Task: estimate the r2SCAN and r2SCAN+rVV10 result for corderoite (Hg3S2Cl2) (remark: signs depend on the cell's orientation).
Answer: purely electronic Pockels coefficient r41 0.06 pm/V

Task: estimate the r²SCAN result for AlGaSr2S5 (space group Cmc21, #36) (remark: signs depend on the cell's orientation).
Answer: purely electronic Pockels coefficient r13 0.76 pm/V, purely electronic Pockels coefficient r51 0.79 pm/V, purely electronic Pockels coefficient r42 -0.11 pm/V, purely electronic Pockels coefficient r23 -0.11 pm/V and purely electronic Pockels coefficient r33 0.39 pm/V

Task: estimate the r²SCAN result for CdCu2SiSe3S (space group Cm, #8) (remark: signs depend on the cell's orientation).
Answer: purely electronic Pockels coefficient r42 -2.09 pm/V, purely electronic Pockels coefficient r23 -2.09 pm/V, purely electronic Pockels coefficient r51 0.89 pm/V, purely electronic Pockels coefficient r13 0.92 pm/V, purely electronic Pockels coefficient r33 -0.67 pm/V and purely electronic Pockels coefficient r31 0.11 pm/V

Q: What does r2SCAN and r2SCAN+rVV10 give for ordered ZnTe0.8S0.2 (space group Imm2, #44) (remark: signs depend on the cell's orientation)?
A: The purely electronic Pockels coefficient r42 is -3.15 pm/V, the purely electronic Pockels coefficient r23 is -3.11 pm/V, the purely electronic Pockels coefficient r13 is 2.65 pm/V, the purely electronic Pockels coefficient r51 is 2.67 pm/V and the purely electronic Pockels coefficient r33 is -0.23 pm/V.

Q: What does r²SCAN give for MgAgPO4 (space group I-4, #82) (remark: signs depend on the cell's orientation)?
A: The purely electronic Pockels coefficient r13 is 0.54 pm/V, the purely electronic Pockels coefficient r51 is 0.54 pm/V, the purely electronic Pockels coefficient r63 is 0.06 pm/V and the purely electronic Pockels coefficient r41 is 0.06 pm/V.

Q: What does r2SCAN and r2SCAN+rVV10 give for Bi3InS6 (space group Cmc21) (remark: signs depend on the cell's orientation)?
A: The purely electronic Pockels coefficient r42 is -0.51 pm/V, the purely electronic Pockels coefficient r51 is -0.65 pm/V, the purely electronic Pockels coefficient r33 is 1.60 pm/V, the purely electronic Pockels coefficient r13 is -0.65 pm/V and the purely electronic Pockels coefficient r23 is -0.53 pm/V.

Q: What does r²SCAN give for Ta3AsP6O24 (space group R3, #146) (remark: signs depend on the cell's orientation)?
A: The purely electronic Pockels coefficient r33 is -0.64 pm/V, the purely electronic Pockels coefficient r13 is 0.20 pm/V, the purely electronic Pockels coefficient r51 is 0.21 pm/V, the purely electronic Pockels coefficient r11 is 0.06 pm/V, the purely electronic Pockels coefficient r41 is 0.00 pm/V and the purely electronic Pockels coefficient r22 is 0.35 pm/V.

Q: What does r²SCAN give for InMg2BiO6 (space group R3, #146) (remark: signs depend on the cell's orientation)?
A: The purely electronic Pockels coefficient r13 is -0.24 pm/V, the purely electronic Pockels coefficient r11 is -1.37 pm/V, the purely electronic Pockels coefficient r33 is -2.81 pm/V, the purely electronic Pockels coefficient r22 is 1.02 pm/V, the purely electronic Pockels coefficient r41 is 0.00 pm/V and the purely electronic Pockels coefficient r51 is -0.24 pm/V.

Q: What does r2SCAN and r2SCAN+rVV10 give for MgSrBaAsP (space group Cmc21, #36) (remark: signs depend on the cell's orientation)?
A: The purely electronic Pockels coefficient r33 is 1.48 pm/V, the purely electronic Pockels coefficient r42 is -0.52 pm/V, the purely electronic Pockels coefficient r23 is -0.52 pm/V, the purely electronic Pockels coefficient r13 is -0.12 pm/V and the purely electronic Pockels coefficient r51 is -0.12 pm/V.

Q: What does r2SCAN and r2SCAN+rVV10 give for BaAu2SiSe3S (space group P1) (remark: signs depend on the cell's orientation)?
A: The purely electronic Pockels coefficient r21 is -1.13 pm/V, the purely electronic Pockels coefficient r31 is 1.06 pm/V, the purely electronic Pockels coefficient r62 is -0.98 pm/V, the purely electronic Pockels coefficient r53 is 0.87 pm/V, the purely electronic Pockels coefficient r12 is -0.28 pm/V and the purely electronic Pockels coefficient r22 is 0.13 pm/V.